Simulation summary

r2SCAN+rVV10 predicts that CsPuH$_{2}$Cl$_{8}$ [P-1] has an average Bader volume of Cs of 37.0 Å3, an average Bader volume of Pu of 16.5 Å3, an average Bader volume of H of 4.0 Å3 and an average Bader volume of Cl of 31.6 Å3.
AM05 gives CoAgSn$_{6}$ [R-3] a formation energy per atom of 0.0 eV per atom.